We ran r2SCAN+rVV10 shifted to the HSE06 gap on C4H7ON (No. 2) and found that its refractive index at long wavelengths is 1.63, its electronic permittivity is 2.64, its refractive index at 589 nm is 1.64, its birefringence at long wavelengths is 0.193, its birefringence at 589 nm is 0.208 and its Abbe number is 56.

We ran r²SCAN on a (101)-oriented Ca5Zn3 surface (No. 140) (terminated by a half-occupied layer of Ca, with Ca and Zn beneath) and found that its tensile surface stress averaged over directions is 0.6 N/m.

When ordered Rb0.5K0.5PbBi (No. 44) is calculated with r2SCAN+rVV10, the electrons per atom (filled shells, Rb 4p) is 6.0, the band centre from the Fermi level (filled shells, Rb 4p) is -12.42 eV, the electrons per atom (filled shells, K 3p) is 6.0, the band centre from the Fermi level (filled shells, K 3p) is -15.35 eV, the electrons per atom (filled shells, Pb 6s) is 1.8 and the band centre from the Fermi level (filled shells, Pb 6s) is -8.17 eV.

We ran PET-OMat-S (machine-learned potential) on CdIn2SnAs2P2 (Fmm2) and found that its shear modulus (Hill average) is 27.31 GPa, its Young's modulus (Hill average) is 69.56 GPa, its highest zone-centre vibration of the computed cell is 303.5 cm⁻¹, its energy of mixing from CdIn2SnAs4 and CdIn2SnP4 in the I-42m structure is 5.917 meV/atom, its Poisson's ratio (Hill average) is 0.274 and its longitudinal speed of sound in a polycrystal is 4.187 km/s.

When a monoclinic MoO2(10-1)/orthorhombic Sr3P4(010) stack is calculated with r2SCAN+rVV10 with HSE06 band edges (remark: this method failed a lab check: a barrier's change between two metals on one substrate), the electron barrier is 1.09 eV and the hole barrier is 0.412 eV.

When F_Te in Mg3Te2Se (No. 9) (4a position (0.39, 0.08, 0.14), optimal growth conditions for forming this defect) is calculated with r2SCAN+rVV10 with HSE06 band edges, the formation energy with Fermi level at valence band top (charge +1) is -0.28 eV, the formation energy with Fermi level at valence band top (charge 0) is 2.11 eV, the formation energy with Fermi level at valence band top (charge -1) is 4.57 eV and the formation energy with Fermi level at valence band top (charge -2) is 8.37 eV.

When p-type transport in ordered Al2CSe0.5S0.5 (No. 82) is calculated with r2SCAN + SOC, the highest power factor over relaxation time (300 K) is 25 ×10¹⁰ W/(m K² s), the highest power factor over relaxation time (600 K) is 70 ×10¹⁰ W/(m K² s) and the highest power factor over relaxation time (900 K) is 110 ×10¹⁰ W/(m K² s).

When Y3Ru2Tl (No. 123) is calculated with r²SCAN, the colour CIELAB (L*) is 74, the colour CIELAB (a*) is 4, the colour CIELAB (b*) is 0.00 and the colour CIELAB (C*) is 4.

We ran r²SCAN on MgRuIrO6 (P-31c) and found that its sizes of spin moments (with spin-orbit coupling, Ru) is 1.09 μB, its sizes of spin moments (with spin-orbit coupling, Ir) is 0.36 μB and its net spin moment (with spin-orbit coupling) is 1.13 μB per formula unit.

We ran r²SCAN on ZnGeAs2 (P-4m2) (at 600 K) and found that its lattice thermal conductivity is 12 W/(m K), its isotopically pure lattice thermal conductivity is 12 W/(m K), its lattice thermal conductivity in 100 nm grains is 6.2 W/(m K), its lattice thermal diffusivity is 6.4 mm²/s, its isochoric heat capacity is 1.81 MJ/(m³ K) and its heat capacity weighted anharmonic linewidth percent of frequency is 1.7.

We ran r²SCAN on NbFeRhPt (No. 47) and found that its reflectance (450 nm) is 63 %, its reflectance (550 nm) is 65 %, its reflectance (633 nm) is 65 % and its reflectance (650 nm) is 64 %.

We ran r2SCAN+U+rVV10 on MnH2I2 (C2/m) and found that its hole mass (along a) is 1.3 m_e and its hole mass (along b) is 1.3 m_e.

When Pd9Si2 (No. 62) is calculated with r²SCAN, the bulk modulus is 178 GPa.

When ordered Cs0.5Rb0.5Cu2F6 (No. 31) is calculated with a test of r2SCAN+rVV10's magnetic order (no splitting calculated) (remark: not an altermagnet), the mean altermagnetic splitting in HSE06 is 0.000 eV.

When Cu2Ag3Zn4 (C2/m) is calculated with r²SCAN, the plasma frequency is 7.51 eV, the rms Fermi velocity is 11.7 ×10⁵ m/s, the resistivity times mean free path is 10.6 ×10⁻¹⁶ Ω m², the lowest plasma frequency is 6.65 eV, the highest plasma frequency is 8.00 eV and the resistivity times mean free path along best axis is 9.62 ×10⁻¹⁶ Ω m².

When La2O2(O2) (C2/m) is calculated with r²SCAN, the electronic permittivity is 4.09, the lowest optical vibration at Γ is 101 cm⁻¹ and the highest vibration at Γ, with the longitudinal shift is 870 cm⁻¹.

When C2H12CuN8O8 (No. 15) is calculated with r2SCAN+rVV10, the electron density of states mass is 7.2 m_e, the effective density of conduction states at 300 K is 4.9e+20 per cm³, the distance to the next conduction band of its spin is 0.00 eV, the distance to the conduction bottom of the other spin is 0.05 eV, the hole mass is 12 m_e and the hole density of states mass is 7.8 m_e.

We ran r2SCAN+rVV10 with HSE06 band edges on Cmcm NbB(010) on I4/mmm Ba2ZrO4(001), fit 2 (remark: this method failed a lab check: a barrier's change between two metals on one substrate) and found that its electron barrier is 0.401 eV and its hole barrier is 4.21 eV.

When ZnSiN2 (No. 160) is calculated with r²SCAN, the lowest optical phonon at the zone centre (negative if imaginary) is 173.4 cm⁻¹.

When v_O in Ba2MgSi2O7 (No. 15) (Wyckoff site 8f, x = 0.2, y = 0.16, z = 0.77, optimal growth conditions for forming this defect) is calculated with r2SCAN with HSE06 band edges (remark: further charges may be stable), the formation energy with Fermi level at valence band top (charge -1) is 7.54 eV and the formation energy with Fermi level at valence band top (charge -2) is 14.29 eV.

We ran r2SCAN+rVV10 on CsZr12Si12Te8Se4Br (Cmmm) and found that its density is 5.84 g/cm³, its cohesive energy is 5.34 eV/atom and its states at Fermi level is 0.167 per eV per atom.

When Li5Ni (No. 189) (keeping the Li5Pd lattice) is calculated with MACE-MPA-0 (machine-learned potential), the lowest optical phonon at the zone centre (negative if imaginary) is 115.9 cm⁻¹.

When a (010)-oriented Th2CoC surface (No. 63) is calculated with r²SCAN, the adsorption energy of whole N2 in r2SCAN is -1.50 eV.

When neutral O_i in WV3SeTe7 (No. 8) (vs. pure elements, 36 atoms/cell) is calculated with rVV10 (remark: doubtful: it relaxed to a cell whose proportions differ from the given one's by over 8%), the formation energy is -1.87 eV.